crystal; symmetry; method; remark; result; experiment
CuAlSi2As4; P-42c; r²SCAN; -; "lattice thermal conductivity along a at 300 K by the Boltzmann equation in r2SCAN 30.68 W/(m K); lattice thermal conductivity along b at 300 K by the Boltzmann equation in r2SCAN 30.68 W/(m K); lattice thermal conductivity along c at 300 K by the Boltzmann equation in r2SCAN 28.14 W/(m K); free path beyond which half of the heat is carried at 300 K by the Boltzmann equation in r2SCAN 361.4 nm; mean lattice thermal conductivity with one isotope of each element at 300 K by the Boltzmann equation in r2SCAN 30.31 W/(m K); share of the heat-carrying phonons' scattering that is by four-phonon collisions at 300 K by the Boltzmann equation in r2SCAN 11.7 %"; -
RbK2InAs2; Pbcm; r²SCAN+rVV10; -; "lattice thermal conductivity along a at 300 K by the Boltzmann equation in r2SCAN 0.65 W/(m K); lattice thermal conductivity along b at 300 K by the Boltzmann equation in r2SCAN 0.77 W/(m K); lattice thermal conductivity along c at 300 K by the Boltzmann equation in r2SCAN 1.03 W/(m K); free path beyond which half of the heat is carried at 300 K by the Boltzmann equation in r2SCAN 12.3 nm; mean lattice thermal conductivity with one isotope of each element at 300 K by the Boltzmann equation in r2SCAN 0.82 W/(m K); share of the heat-carrying phonons' scattering that is by four-phonon collisions at 300 K by the Boltzmann equation in r2SCAN 13.0 %"; -
Ba3Zr2O7; I4/mmm; r²SCAN; -; "lattice thermal conductivity along a at 300 K by the Boltzmann equation in r2SCAN 3.71 W/(m K); lattice thermal conductivity along b at 300 K by the Boltzmann equation in r2SCAN 3.71 W/(m K); lattice thermal conductivity along c at 300 K by the Boltzmann equation in r2SCAN 1.97 W/(m K); free path beyond which half of the heat is carried at 300 K by the Boltzmann equation in r2SCAN 3.9 nm; mean lattice thermal conductivity with one isotope of each element at 300 K by the Boltzmann equation in r2SCAN 3.14 W/(m K); share of the heat-carrying phonons' scattering that is by four-phonon collisions at 300 K by the Boltzmann equation in r2SCAN 21.0 %"; -
wolframite-type GaTaO4; -; r²SCAN; -; "lattice thermal conductivity along a at 300 K by the Boltzmann equation in r2SCAN 10.02 W/(m K); lattice thermal conductivity along b at 300 K by the Boltzmann equation in r2SCAN 6.74 W/(m K); lattice thermal conductivity along c at 300 K by the Boltzmann equation in r2SCAN 11.57 W/(m K); free path beyond which half of the heat is carried at 300 K by the Boltzmann equation in r2SCAN 40.7 nm; mean lattice thermal conductivity with one isotope of each element at 300 K by the Boltzmann equation in r2SCAN 9.47 W/(m K); share of the heat-carrying phonons' scattering that is by four-phonon collisions at 300 K by the Boltzmann equation in r2SCAN 3.5 %"; -
SrY2Si3O10; P-1; r²SCAN; -; "lattice thermal conductivity along a at 300 K by the Boltzmann equation in r2SCAN 3.47 W/(m K); lattice thermal conductivity along b at 300 K by the Boltzmann equation in r2SCAN 2.75 W/(m K); lattice thermal conductivity along c at 300 K by the Boltzmann equation in r2SCAN 2.91 W/(m K); free path beyond which half of the heat is carried at 300 K by the Boltzmann equation in r2SCAN 19.6 nm; mean lattice thermal conductivity with one isotope of each element at 300 K by the Boltzmann equation in r2SCAN 3.05 W/(m K); share of the heat-carrying phonons' scattering that is by four-phonon collisions at 300 K by the Boltzmann equation in r2SCAN 9.7 %"; -
dehydroxylated pyrophyllite (Al2Si4O11); P-1; r²SCAN+rVV10; -; "lattice thermal conductivity along a at 300 K by the Boltzmann equation in r2SCAN 10.04 W/(m K); lattice thermal conductivity along b at 300 K by the Boltzmann equation in r2SCAN 10.27 W/(m K); lattice thermal conductivity along c at 300 K by the Boltzmann equation in r2SCAN 1.86 W/(m K); free path beyond which half of the heat is carried at 300 K by the Boltzmann equation in r2SCAN 8.8 nm; mean lattice thermal conductivity with one isotope of each element at 300 K by the Boltzmann equation in r2SCAN 7.74 W/(m K); share of the heat-carrying phonons' scattering that is by four-phonon collisions at 300 K by the Boltzmann equation in r2SCAN 21.0 %"; -
Sn2GeTe3; Pnma; r²SCAN+rVV10; -; "lattice thermal conductivity along a at 300 K by the Boltzmann equation in r2SCAN 0.58 W/(m K); lattice thermal conductivity along b at 300 K by the Boltzmann equation in r2SCAN 1.59 W/(m K); lattice thermal conductivity along c at 300 K by the Boltzmann equation in r2SCAN 0.95 W/(m K); free path beyond which half of the heat is carried at 300 K by the Boltzmann equation in r2SCAN 15.4 nm; mean lattice thermal conductivity with one isotope of each element at 300 K by the Boltzmann equation in r2SCAN 1.06 W/(m K); share of the heat-carrying phonons' scattering that is by four-phonon collisions at 300 K by the Boltzmann equation in r2SCAN 15.9 %"; -
zinc-blende BeS; F-43m; r²SCAN; -; "lattice thermal conductivity along a at 300 K by the Boltzmann equation in r2SCAN 149.78 W/(m K); lattice thermal conductivity along b at 300 K by the Boltzmann equation in r2SCAN 149.78 W/(m K); lattice thermal conductivity along c at 300 K by the Boltzmann equation in r2SCAN 149.78 W/(m K); free path beyond which half of the heat is carried at 300 K by the Boltzmann equation in r2SCAN 153.5 nm; mean lattice thermal conductivity with one isotope of each element at 300 K by the Boltzmann equation in r2SCAN 162.37 W/(m K); share of the heat-carrying phonons' scattering that is by four-phonon collisions at 300 K by the Boltzmann equation in r2SCAN 5.2 %"; -
YBi(PO4)2; I-4m2; r²SCAN; -; "lattice thermal conductivity along a at 300 K by the Boltzmann equation in r2SCAN 6.03 W/(m K); lattice thermal conductivity along b at 300 K by the Boltzmann equation in r2SCAN 6.03 W/(m K); lattice thermal conductivity along c at 300 K by the Boltzmann equation in r2SCAN 9.29 W/(m K); free path beyond which half of the heat is carried at 300 K by the Boltzmann equation in r2SCAN 34.4 nm; mean lattice thermal conductivity with one isotope of each element at 300 K by the Boltzmann equation in r2SCAN 7.12 W/(m K); share of the heat-carrying phonons' scattering that is by four-phonon collisions at 300 K by the Boltzmann equation in r2SCAN 7.2 %"; -
Lu2(CN2)3; R-3c; r²SCAN; -; "lattice thermal conductivity along a at 300 K by the Boltzmann equation in r2SCAN 2.81 W/(m K); lattice thermal conductivity along b at 300 K by the Boltzmann equation in r2SCAN 2.81 W/(m K); lattice thermal conductivity along c at 300 K by the Boltzmann equation in r2SCAN 4.65 W/(m K); free path beyond which half of the heat is carried at 300 K by the Boltzmann equation in r2SCAN 19.0 nm; mean lattice thermal conductivity with one isotope of each element at 300 K by the Boltzmann equation in r2SCAN 3.42 W/(m K); share of the heat-carrying phonons' scattering that is by four-phonon collisions at 300 K by the Boltzmann equation in r2SCAN 36.8 %"; -
patronite VS4; C2/c; r²SCAN+rVV10; without scattering by spins; "lattice thermal conductivity along a at 300 K by the Boltzmann equation in r2SCAN 13.41 W/(m K); lattice thermal conductivity along b at 300 K by the Boltzmann equation in r2SCAN 1.04 W/(m K); lattice thermal conductivity along c at 300 K by the Boltzmann equation in r2SCAN 1.73 W/(m K); mean lattice thermal conductivity with one isotope of each element at 300 K by the Boltzmann equation in r2SCAN 6.79 W/(m K); lattice thermal conductivity in its best direction at 300 K by the Boltzmann equation in r2SCAN 18.07 W/(m K)"; -
Y4C3; I-43d; r²SCAN; -; "lattice thermal conductivity along a at 300 K by the Boltzmann equation in r2SCAN 3.88 W/(m K); lattice thermal conductivity along b at 300 K by the Boltzmann equation in r2SCAN 3.88 W/(m K); lattice thermal conductivity along c at 300 K by the Boltzmann equation in r2SCAN 3.88 W/(m K); free path beyond which half of the heat is carried at 300 K by the Boltzmann equation in r2SCAN 5.7 nm; mean lattice thermal conductivity with one isotope of each element at 300 K by the Boltzmann equation in r2SCAN 3.89 W/(m K); share of the heat-carrying phonons' scattering that is by four-phonon collisions at 300 K by the Boltzmann equation in r2SCAN 27.6 %"; -
LiNbO3-type ZnSnO3; R3c; r²SCAN; -; "lattice thermal conductivity along a at 300 K by the Boltzmann equation in r2SCAN 7.69 W/(m K); lattice thermal conductivity along b at 300 K by the Boltzmann equation in r2SCAN 7.69 W/(m K); lattice thermal conductivity along c at 300 K by the Boltzmann equation in r2SCAN 8.82 W/(m K); free path beyond which half of the heat is carried at 300 K by the Boltzmann equation in r2SCAN 59.8 nm; mean lattice thermal conductivity with one isotope of each element at 300 K by the Boltzmann equation in r2SCAN 8.17 W/(m K); share of the heat-carrying phonons' scattering that is by four-phonon collisions at 300 K by the Boltzmann equation in r2SCAN 12.0 %"; -
zincblende CdSe; F-43m; r²SCAN+rVV10; -; "lattice thermal conductivity along a at 300 K by the Boltzmann equation in r2SCAN 6.96 W/(m K); lattice thermal conductivity along b at 300 K by the Boltzmann equation in r2SCAN 6.96 W/(m K); lattice thermal conductivity along c at 300 K by the Boltzmann equation in r2SCAN 6.96 W/(m K); free path beyond which half of the heat is carried at 300 K by the Boltzmann equation in r2SCAN 140.1 nm; mean lattice thermal conductivity with one isotope of each element at 300 K by the Boltzmann equation in r2SCAN 7.20 W/(m K); share of the heat-carrying phonons' scattering that is by four-phonon collisions at 300 K by the Boltzmann equation in r2SCAN 42.8 %"; "CdSe (hexagonal, P63mc): thermal conductivity = 6.9 W/(m K) (single crystal, along c); CdSe (hexagonal, point group 6mm, P63mc): thermal conductivity = 6.2 W/(m K) (single crystal, in the basal plane, 293 K)"
Li2GeO3; Cmc21; r²SCAN; -; "lattice thermal conductivity along a at 300 K by the Boltzmann equation in r2SCAN 9.86 W/(m K); lattice thermal conductivity along b at 300 K by the Boltzmann equation in r2SCAN 12.05 W/(m K); lattice thermal conductivity along c at 300 K by the Boltzmann equation in r2SCAN 17.20 W/(m K); free path beyond which half of the heat is carried at 300 K by the Boltzmann equation in r2SCAN 50.0 nm; mean lattice thermal conductivity with one isotope of each element at 300 K by the Boltzmann equation in r2SCAN 13.37 W/(m K); share of the heat-carrying phonons' scattering that is by four-phonon collisions at 300 K by the Boltzmann equation in r2SCAN 5.8 %"; -
Li2SiS3; Cmc21; r²SCAN+rVV10; -; "lattice thermal conductivity along a at 300 K by the Boltzmann equation in r2SCAN 5.07 W/(m K); lattice thermal conductivity along b at 300 K by the Boltzmann equation in r2SCAN 6.00 W/(m K); lattice thermal conductivity along c at 300 K by the Boltzmann equation in r2SCAN 7.04 W/(m K); free path beyond which half of the heat is carried at 300 K by the Boltzmann equation in r2SCAN 59.8 nm; mean lattice thermal conductivity with one isotope of each element at 300 K by the Boltzmann equation in r2SCAN 6.10 W/(m K); share of the heat-carrying phonons' scattering that is by four-phonon collisions at 300 K by the Boltzmann equation in r2SCAN 15.0 %"; -
GaAl3As4; R3m; r²SCAN; -; "lattice thermal conductivity along a at 300 K by the Boltzmann equation in r2SCAN 53.23 W/(m K); lattice thermal conductivity along b at 300 K by the Boltzmann equation in r2SCAN 53.23 W/(m K); lattice thermal conductivity along c at 300 K by the Boltzmann equation in r2SCAN 34.23 W/(m K); free path beyond which half of the heat is carried at 300 K by the Boltzmann equation in r2SCAN 198.9 nm; mean lattice thermal conductivity with one isotope of each element at 300 K by the Boltzmann equation in r2SCAN 47.39 W/(m K); share of the heat-carrying phonons' scattering that is by four-phonon collisions at 300 K by the Boltzmann equation in r2SCAN 13.0 %"; -
perovskite PrGaO3; -; r²SCAN; -; "lattice thermal conductivity along a at 300 K by the Boltzmann equation in r2SCAN 5.08 W/(m K); lattice thermal conductivity along b at 300 K by the Boltzmann equation in r2SCAN 5.73 W/(m K); lattice thermal conductivity along c at 300 K by the Boltzmann equation in r2SCAN 6.49 W/(m K); free path beyond which half of the heat is carried at 300 K by the Boltzmann equation in r2SCAN 43.8 nm; mean lattice thermal conductivity with one isotope of each element at 300 K by the Boltzmann equation in r2SCAN 5.79 W/(m K); share of the heat-carrying phonons' scattering that is by four-phonon collisions at 300 K by the Boltzmann equation in r2SCAN 6.0 %"; -
Re4As6Se3; R3m; r²SCAN; without scattering by electrons; "lattice thermal conductivity along a at 300 K by the Boltzmann equation in r2SCAN 12.60 W/(m K); lattice thermal conductivity along b at 300 K by the Boltzmann equation in r2SCAN 12.60 W/(m K); lattice thermal conductivity along c at 300 K by the Boltzmann equation in r2SCAN 13.00 W/(m K); mean lattice thermal conductivity with one isotope of each element at 300 K by the Boltzmann equation in r2SCAN 12.87 W/(m K); lattice thermal conductivity in its best direction at 300 K by the Boltzmann equation in r2SCAN 13.00 W/(m K)"; -
ZnInGaO4; R3m; r²SCAN; -; "lattice thermal conductivity along a at 300 K by the Boltzmann equation in r2SCAN 25.22 W/(m K); lattice thermal conductivity along b at 300 K by the Boltzmann equation in r2SCAN 25.22 W/(m K); lattice thermal conductivity along c at 300 K by the Boltzmann equation in r2SCAN 16.75 W/(m K); free path beyond which half of the heat is carried at 300 K by the Boltzmann equation in r2SCAN 133.0 nm; mean lattice thermal conductivity with one isotope of each element at 300 K by the Boltzmann equation in r2SCAN 22.88 W/(m K); share of the heat-carrying phonons' scattering that is by four-phonon collisions at 300 K by the Boltzmann equation in r2SCAN 6.0 %"; -
BaNpO4; Pbcm; r²SCAN+rVV10; without scattering by spins; "lattice thermal conductivity along a at 300 K by the Boltzmann equation in r2SCAN 2.64 W/(m K); lattice thermal conductivity along b at 300 K by the Boltzmann equation in r2SCAN 4.12 W/(m K); lattice thermal conductivity along c at 300 K by the Boltzmann equation in r2SCAN 4.30 W/(m K); mean lattice thermal conductivity with one isotope of each element at 300 K by the Boltzmann equation in r2SCAN 3.71 W/(m K); lattice thermal conductivity in its best direction at 300 K by the Boltzmann equation in r2SCAN 4.30 W/(m K)"; -
LaTa3O9; P21/m; r²SCAN; -; "lattice thermal conductivity along a at 300 K by the Boltzmann equation in r2SCAN 1.36 W/(m K); lattice thermal conductivity along b at 300 K by the Boltzmann equation in r2SCAN 1.81 W/(m K); lattice thermal conductivity along c at 300 K by the Boltzmann equation in r2SCAN 1.43 W/(m K); free path beyond which half of the heat is carried at 300 K by the Boltzmann equation in r2SCAN 5.3 nm; mean lattice thermal conductivity with one isotope of each element at 300 K by the Boltzmann equation in r2SCAN 1.51 W/(m K); share of the heat-carrying phonons' scattering that is by four-phonon collisions at 300 K by the Boltzmann equation in r2SCAN 16.7 %"; -